Simulation summary

IrLaYSr2 (space group P4/mmm) by hybrid DFT (HSE06) → unit cell volume (5 atoms) 195.0 Å³, volume per atom 39.01 Å³
C6H6O4 (space group P2_1/m) by r²SCAN+rVV10 → unit cell volume (Z = 2) 283.8 Å³
orthorhombic cesium lead bromide (space group Pnma) by DFT (r2SCAN) → unit cell volume (Z = 4) 769.4 Å³, volume per atom 38.47 Å³
Pb2SnCs3Br9 (space group P-3m1) by DFT (r2SCAN) → unit cell volume 616.3 Å³, number of formula units Z 1
Sn2OF2 (space group C2/m) by DFT (LDA) → unit cell volume 343.5 Å³, number of formula units Z 4
AlNi2Mo (space group Fm-3m) by EAM (force field) → unit cell volume 220.8 Å³, number of atoms in the cell 16, volume per atom 13.80 Å³
cesium 5-azidotetrazolate (CsCN7) (space group P2_12_12_1) by DFT (r2SCAN) → unit cell volume 584.6 Å³, number of atoms in the cell 36
Rb2HgMnCl6 (space group Fm-3m) by DFT (r2SCAN) → unit cell volume (40 atoms) 1097 Å³
MoW2V (space group Immm) by DFT (r2SCAN) → unit cell volume 121.3 Å³, number of formula units Z 2
HgCaF4 (space group P4/mmm) by mBEEF → unit cell volume 86.44 Å³, number of atoms in the cell 6, volume per atom 14.41 Å³
zinc-blende gallium bismuthide by r²SCAN+rVV10 → unit cell volume 252.2 Å³, number of atoms in the cell 8
Mg6Pb2Si (space group Immm) by DFT (r2SCAN) → unit cell volume (18 atoms) 444.2 Å³